r2SCAN meta-GGA run on Ac₄MgAlSi₆ (#194) finished: cell volume = 595.0 Å³, number of formula units Z = 2
SevenNet-0+D3(BJ) (machine-learned potential) run on Te₃SeO₈ (#6) (remark: doubtful: it relaxed to a cell whose proportions differ from the given one's by over 8%) finished: unit cell volume = 171.9 Å³, number of formula units Z = 1
DFT (PBEsol) run on Hg₃ZnSe₄ (#156) finished: cell volume V = 218.6 Å³, number of formula units Z = 1
HSE06+D3 run on Sc5Pb3 (P63/mcm) finished: conventional cell volume (Z = 2) = 364.2 Å³, volume per atom = 22.76 Å³